DFT results

We ran PBE0 on PdF2 in I4_1/amd, No. 141 and found that its computed lowest direct bandgap is 4.45 eV and its crystal density is 5.16 g/cm3. Experimentally, PdF2 (phase not stated) has a density of 5.76 g/cm³. We ran GFN1-xTB (tight binding) on BN in F-43m (+1% biaxial strain in the (110) plane) and found that its m_e* is 0.91 m0. When VTcOsGe in F-43m is calculated with r²SCAN, the net magnetization is 0.00 μB per atom. We ran GGA-PBE on AgCa4Li3 in Im-3m, No. 229 and found that its heat of formation is -0.07 eV per atom. When rhombohedral TiHgO3 in R3c, No. 161 is calculated with r²SCAN, the maximum electromechanical coupling coefficient k_t² is 27.3 %, the largest d_33 over all crystal orientations is 61.7 pC/N, the maximum longitudinal piezoelectric constant e_33 is 7.04 C m⁻², the max. clamped-film piezoelectric constant e31,f is 6.31 C m⁻², the piezoelectric voltage coefficient g_33 along the direction of its maximum is 57.1 mV m/N and the maximum energy harvesting figure of merit e31,f²/ε is 37.5 GPa. When ReCdCO6 in P-1, No. 2 is calculated with r²SCAN, the crystal density is 4.67 g/cm3, the energy above the lowest-energy combination of other phases is 88 meV per atom and the cohesive energy is 5.23 eV per atom. When MgNiSi2 in Cmcm is calculated with r²SCAN, the crystal density is 4.18 g/cm3, the energy above the lowest-energy combination of other phases is 61 meV per atom, the cohesive energy is 4.20 eV per atom and the D(E_F) is 0.27 per eV per atom. We ran GGA-PBEsol on Ti2CSn MAX phase in P6_3/mmc, No. 194 and found that its crystal density is 6.463 g/cm3, its average nearest-neighbor distance is 2.325 Å, its a is 3.140 Å, its unit-cell parameter c is 13.63 Å and its average distance from the Ti site to its 3 nearest neighbors is 2.123 Å. Measurements on Ti2CSn (P63/mmc) find a density of 6.36 g/cm³ (211 MAX phase, theoretical density from lattice parameters) and a = 3.16, c = 13.67 Å (MAX phase). When CaB2O4(II) is calculated with a fit to the RPA's screening (on r2SCAN's bands), the screening parameter is 1.44 Å⁻¹. We ran r²SCAN on ordered Si0.5Sn0.5 in R-3m, No. 166 and found that its crystal density is 4.502 g/cm3, its average nearest-neighbor distance is 2.553 Å, its a is 4.206 Å, its unit-cell parameter c is 21.20 Å and its average distance from the Sn site to its 4 nearest neighbors is 2.690 Å. We ran GGA-PBE on cubic antiperovskite Ca3SbN and found that its crystal density is 3.69 g/cm3 and its cohesive energy is 3.84 eV per atom. We ran GGA-PBEsol on InAlPAs in Cm (remark: doubtful) and found that its static dielectric constant κ is 12.9. When CaYTe2 in P4/mmm is calculated with GGA-PBEsol, the electrical resistivity due to phonon scattering at room temperature along the least resistive direction is 21.93 uOhm cm, the maximum-to-minimum directional resistivity ratio is 1.35, the phonon-limited electrical resistivity at 77 K from the Ziman formula is 5.32 uOhm cm, the relative temperature coefficient of the electron-phonon resistivity, d(ln ρ)/dT, at room temperature is 0.35 % per K, the Drude transport lifetime τ_tr at room temperature is 10.0 fs and the PBEsol plasma energy is 4.29 eV. When CsAgN2O6 in C2/m, No. 12 is calculated with r2SCAN+rVV10, the crystal density is 4.06 g/cm3, the energy above the lowest-energy combination of other phases is -2 meV per atom and the cohesive energy is 3.80 eV per atom. We ran r2SCAN+U on Au2Ni2Cu3O8 in P-1, No. 2 and found that its max. atomic moment is 1.72 μ_B, its saturation magnetisation μ_0M_s is 0.06 T and its energy advantage of parallel spin alignment over the best alternative arrangement is 9 meV per magnetic atom. When ZrSiTe in P4/nmm, No. 129 is calculated with r2SCAN+rVV10, the integrated solar absorptance A_sol of an optically flat surface is 56 %, the −ε_1/ε_2 at 633 nm is 0.00, the R at 633 nm is 38 %, the T_vis (daylight, 10 nm thick film) is 34 %, the polarization-dependent reflectance difference (633 nm) is 0 points and the middle principal plasma frequency normalised by the highest is 1. When AlPtIrMn2 in Cmmm, No. 65 is calculated with r²SCAN, the crystal density is 12.01 g/cm3, the energy above the lowest-energy combination of other phases is 82 meV per atom, the cohesive energy is 5.24 eV per atom and the D(E_F) is 0.24 per eV per atom. We ran r2SCAN+rVV10 on Ba2SbCl in Pnma, No. 62 and found that its heat of formation is -1.98 eV per atom. We ran PBEsol+DMFT at 600 K, paramagnetic on α-FeSO4 (double counting: following, kelvin: 600) and found that its DMFT spectral gap in the paramagnetic state is 4.4 eV, its DMFT long-time local moment along one axis in the paramagnetic state, maximum over sites is 3.9 μ_B and its largest unscreened (instantaneous) local moment along one axis within DMFT is 3.89 μ_B. We ran r²SCAN on hcp Zn in P63/mmc (+2.4% biaxial strain in the (0001) plane, other dimensions held) and found that its c-axis resistivity scaling figure of merit (ρ_0λ) is 6.960 10⁻¹⁶ Ω m², its energy relative to the unstrained structure is 12.22 meV per atom and its mean in-plane stress (negative in compression) is 4.915 GPa. We ran r2SCAN with independent particles and HSE06's gap, where absorption reaches 1 per μm on Na6Te5 in R-3m, No. 166 (gap: HSE06, wavelength: 589, thickness: 500) (remark: 0.76 eV above the gap) and found that its photon energy at which the absorption coefficient reaches 1 μm⁻¹ is 1.37 eV. We ran vdW-DF2 on a sheet of MoReS4 in Pmma (2 layers) and found that its cleavage energy is 0.38 J m⁻². When Cs2P4O11 in C2, No. 5 is calculated with r²SCAN, the atomic volume is 18.4 Å3/atom. When LuHBr in R-3m, No. 166 is calculated with r2SCAN+rVV10, the crystal density is 7.64 g/cm3, the energy above the lowest-energy combination of other phases is -52 meV per atom, the cohesive energy is 4.16 eV per atom and the D(E_F) is 0.12 per eV per atom.